compound & space group & case & method & remark & result \\
\hline
Co3InN & Pm-3m & - & r²SCAN+SOC & - & average DOS within approximately ±0.2 eV of the Fermi level 0.341 states/eV per atom; maximum local spin moment 1.103 μ_B; largest single-atom μ$_{orb}$ (magnitude) 0.036 μ_B \\
SrPt$_{2}$CuGa (100) & I$\bar{4}$m2, No. 119 & 8.3 Å film & r²SCAN+SOC & - & average DOS within approximately ±0.2 eV of the Fermi level 0.460 states/eV per atom \\
rock-salt AlAs & Fm$\bar{3}$m, No. 225 & - & r²SCAN+D3(BJ) & - & average DOS within approximately ±0.2 eV of the Fermi level 0.343 states/eV per atom; average v$_{F}$ 7.510 10⁵ m/s; total energy per atom referenced to the zinc-blende (B3) structure 330.5 meV atom⁻¹ \\
CoGe$_{2}$ & P4$_{2}$/mnm, No. 136 & - & PBEsol & - & average DOS within approximately ±0.2 eV of the Fermi level 0.491 states/eV per atom \\
BaSrRhPb & R3m, No. 160 & on the lattice of BaSrRhGe & r²SCAN & - & average DOS within approximately ±0.2 eV of the Fermi level 0.761 states/eV per atom; average v$_{F}$ 2.648 10⁵ m/s \\
WMo2Ni2 & I4mm & -2.4% uniaxial strain along [001], other dimensions held & r²SCAN & - & average DOS within approximately ±0.2 eV of the Fermi level 0.297 states/eV per atom; energy relative to the unstrained structure 13.13 meV atom⁻¹; uniaxial stress (+ tensile, − compressive) -12.88 GPa \\
SrNbO3 & I4/mcm & (100) surface, 5.7 Å film & PBEsol & - & average DOS within approximately ±0.2 eV of the Fermi level 0.531 states/eV per atom \\
HfCu$_{6}$Ga & P4/mmm, No. 123 & - & MS0 & - & average DOS within approximately ±0.2 eV of the Fermi level 0.490 states/eV per atom \\
Ta$_{4}$VC$_{2}$N$_{3}$ & P3m1, No. 156 & - & mBEEF & - & average DOS within approximately ±0.2 eV of the Fermi level 0.452 states/eV per atom \\
Nb$_{6}$FeSb$_{2}$ & P$\bar{6}$2m, No. 189 & - & PBEsol & - & average DOS within approximately ±0.2 eV of the Fermi level 0.724 states/eV per atom; polycrystalline shear modulus in the Voigt-Reuss-Hill approximation 69.37 GPa; Hill-averaged Young's modulus 184.6 GPa; C$_{11}$ 286.9 GPa; C$_{12}$ 148.7 GPa; C$_{13}$ 129.9 GPa \\
MgSn2Te3 & P-3m1 & - & TPSS & - & average DOS within approximately ±0.2 eV of the Fermi level 0.013 states/eV per atom \\
NbIr$_{2}$Cu (100) & I4/mmm, No. 139 & 3.9 Å film & HSE06 & - & average DOS within approximately ±0.2 eV of the Fermi level 0.681 states/eV per atom \\
PtPd6Au & Fm-3m & - & PBEsol & - & average DOS within approximately ±0.2 eV of the Fermi level 1.639 states/eV per atom \\
PdNiSi$_{2}$ & Pmn2$_{1}$, No. 31 & - & r²SCAN & - & average DOS within approximately ±0.2 eV of the Fermi level 0.284 states/eV per atom \\
NaLiSe2 & P-6m2 & - & BEEF-vdW & - & average DOS within approximately ±0.2 eV of the Fermi level 0.244 states/eV per atom; average v$_{F}$ 2.861 10⁵ m/s \\
TiAu4Ag & C2/m & - & HSE06 & doubtful: the cells may differ in a second way, such as a distortion that only some of them made, so their differences needn't come from the stated change & average DOS within approximately ±0.2 eV of the Fermi level 0.421 states/eV per atom \\
A15 V$_{3}$Pt & - & at 6 GPa & r²SCAN & - & average DOS within approximately ±0.2 eV of the Fermi level 1.343 states/eV per atom \\
CrCu$_{3}$ & Pm$\bar{3}$m, No. 221 & - & rVV10 & not the ground state & average DOS within approximately ±0.2 eV of the Fermi level 0.639 states/eV per atom; average v$_{F}$ 3.918 10⁵ m/s; spin polarization ratio near the Fermi energy 1.90 %; maximum local spin moment 3.409 μ_B \\
V4Mo3Co2 & P-3m1 & at 8 GPa & r²SCAN & - & average DOS within approximately ±0.2 eV of the Fermi level 1.171 states/eV per atom \\
Ta$_{2}$WNb$_{2}$C$_{5}$ & P3m1, No. 156 & - & PBEsol & - & average DOS within approximately ±0.2 eV of the Fermi level 0.642 states/eV per atom; polycrystalline shear modulus in the Voigt-Reuss-Hill approximation 152.0 GPa; Hill-averaged Young's modulus 393.2 GPa; C$_{11}$ 541.0 GPa; C$_{12}$ 199.0 GPa; C$_{13}$ 151.5 GPa \\
AgCuZnAl & P4mm, No. 99 & - & MS-PBEl & - & average DOS within approximately ±0.2 eV of the Fermi level 0.181 states/eV per atom; average v$_{F}$ 11.56 10⁵ m/s \\
NbCo$_{4}$Al & F$\bar{4}$3m, No. 216 & +1.5% uniaxial strain along [001], other dimensions held & HSE06 & - & average DOS within approximately ±0.2 eV of the Fermi level 0.560 states/eV per atom; energy relative to the unstrained structure 2.720 meV atom⁻¹; uniaxial stress (+ tensile, − compressive) 4.904 GPa \\
Ta$_{3}$NbVN$_{5}$ & P3m1, No. 156 & - & r²SCAN+SOC & - & average DOS within approximately ±0.2 eV of the Fermi level 0.045 states/eV per atom \\
ZrTa2C & Cmmm & - & r²SCAN+SOC & - & average DOS within approximately ±0.2 eV of the Fermi level 0.538 states/eV per atom; average v$_{F}$ 3.840 10⁵ m/s \\